Calculated properties

With r²SCAN with spin-orbit coupling, we obtain for NaInAl2Te4 (I422) a r²SCAN spin-splitting energy ΔE at the VBM of 218 meV, a spin splitting at the bottom of the conduction band with the r2SCAN meta-GGA of 49 meV and a valence-band-edge valley splitting calculated with r²SCAN of 218 meV. Calculations on copper mercury iodide (P-4m2) with r²SCAN with spin-orbit coupling yield a r²SCAN spin-splitting energy ΔE at the VBM of 0.000 meV, an αR (VBM, r2SCAN) of 0.02 eV Å, a spin splitting at the bottom of the conduction band with the r2SCAN meta-GGA of 12 meV, a r2SCAN Rashba coefficient αR at the CBM of 0.39 eV Å and a single-axis share of the spin texture at the conduction band minimum in r²SCAN of 50 %. Calculations on AuSbSe (Pca21) with r²SCAN with spin-orbit coupling yield a r²SCAN spin-splitting energy ΔE at the VBM of 126 meV, a spin splitting at the bottom of the conduction band with the r2SCAN meta-GGA of 96 meV and a valence-band-edge valley splitting calculated with r²SCAN of 126 meV.